Computed values

Cu2Mn3Sn(PO4)6 (space group P1)
functional: r²SCAN+U
elastic constant C44: 59.5 GPa
elastic constant C55: 51.3 GPa
elastic constant C66: 45.3 GPa
elastic constant C14: -7.9 GPa
elastic constant C15: 0.4 GPa
elastic constant C16: 13.8 GPa

(110)-oriented Sb2O2ClF surface (space group Pc)
functional: r²SCAN+rVV10
surface energy γ: 0.22 J m⁻²